hafnium tantalum niobium germanide Hf2TaNbGe2 (Immm, no. 71), +4.5% shear strain between [001] and [010]; PBEsol; lowest optical phonon at the zone centre (negative if imaginary) 88.89 cm⁻¹
BAl3SbAs3 (P3m1); PBEsol; lowest optical phonon at the zone centre (negative if imaginary) 44.78 cm⁻¹
CsCl-type KH (Pm-3m), -2.4% biaxial strain in the (001) plane; PBE0; lowest optical phonon at the zone centre (negative if imaginary) 441.1 cm⁻¹
NOClF4 (I4cm, no. 108), at 4.5 GPa; PET-OMAD-S+D3(BJ) (machine-learned potential); lowest optical phonon at the zone centre (negative if imaginary) 73.58 cm⁻¹
Ta2WNi (P4/mmm); EAM (force field); lowest optical phonon at the zone centre (negative if imaginary) 104.1 cm⁻¹
Sr-Pt-Ag compound Sr2Pt3Ag4 (Fmmm, no. 69); MACE-MPA-0 (machine-learned potential); lowest optical phonon at the zone centre (negative if imaginary) 30.80 cm⁻¹
NiCu5Pd3 (Imm2); EAM (force field); lowest optical phonon at the zone centre (negative if imaginary) 110.4 cm⁻¹
GaAl5P3As3 (P3m1, no. 156); PBEsol; lowest optical phonon at the zone centre (negative if imaginary) 44.57 cm⁻¹; mean lattice thermal conductivity at 300 K 33.31 W/(m K); lattice thermal conductivity across the c axis at 300 K 39.78 W/(m K); mean lattice thermal conductivity at 300 K with a single isotope of each element 33.52 W/(m K)
calcium magnesium rhodium nitride CaMgRh2N2 (Fmmm, no. 69); SevenNet-l3i5 (machine-learned potential); lowest optical phonon at the zone centre (negative if imaginary) 15.64 cm⁻¹
ZnVO3 (Cmcm); HSE06; lowest optical phonon at the zone centre (negative if imaginary) 90.36 cm⁻¹
iron ruthenium rhodium germanide FeRuRhGe (F-43m, no. 216); r2SCAN; lowest optical phonon at the zone centre (negative if imaginary) 190.7 cm⁻¹
scandium indium gallium nitride ScIn3GaN5 (R3m, no. 160); PBEsol; lowest optical phonon at the zone centre (negative if imaginary) 50.11 cm⁻¹
MgHg2Se2Te (Imm2, no. 44); PBEsol; lowest optical phonon at the zone centre (negative if imaginary) 23.23 cm⁻¹
Pb3SnSe4 (R-3m), -1% biaxial strain in the (0001) plane; CHGNet 0.3.0 (machine-learned potential); lowest optical phonon at the zone centre (negative if imaginary) 17.19 cm⁻¹
Mg-Y-Au-Zn compound MgYAu4Zn2 (R-3m, no. 166); PBEsol; lowest optical phonon at the zone centre (negative if imaginary) 54.40 cm⁻¹
ScAlPAs (R3m, no. 160), -1% biaxial strain in the (11-20) plane; r2SCAN; lowest optical phonon at the zone centre (negative if imaginary) 32.51 cm⁻¹; mean electronic relative permittivity 8.136; long-wavelength refractive index (mean over directions) 2.852
SrLaPt2As2 (P-3m1); PET-OMat-S (machine-learned potential); lowest optical phonon at the zone centre (negative if imaginary) 52.60 cm⁻¹
calcium nickel silicide CaNi3Si2 (P6/mmm, no. 191); PBEsol; lowest optical phonon at the zone centre (negative if imaginary) 91.59 cm⁻¹
ordered GaSe0.5S0.5 (R3m, no. 160), -1% uniaxial strain along [1-100]; HSE06+D3(BJ); lowest optical phonon at the zone centre (negative if imaginary) 24.01 cm⁻¹
Sn3C3Si2 (P3m1); PBEsol; lowest optical phonon at the zone centre (negative if imaginary) 41.02 cm⁻¹
Nb-Fe compound Nb8Fe (Fmmm, no. 69); MEAM (force field); lowest optical phonon at the zone centre (negative if imaginary) 77.84 cm⁻¹
ordered Cs0.5K1.5S (P-4m2, no. 115); PBEsol; lowest optical phonon at the zone centre (negative if imaginary) 55.30 cm⁻¹; mean electronic relative permittivity 3.320; mean lattice thermal conductivity at 300 K 0.912 W/(m K); lattice thermal conductivity across the c axis at 300 K 0.987 W/(m K); lattice thermal conductivity along the c axis at 300 K 0.763 W/(m K); mean lattice thermal conductivity at 300 K with a single isotope of each element 0.913 W/(m K)
Pt-Au-Ga compound PtAuGa (P6_3/mmc, no. 194); PBEsol; lowest optical phonon at the zone centre (negative if imaginary) 25.77 cm⁻¹
K2SiGeH6 (Pm, no. 6); PBEsol; lowest optical phonon at the zone centre (negative if imaginary) 67.71 cm⁻¹; mean electronic relative permittivity 4.231; long-wavelength refractive index (mean over directions) 2.057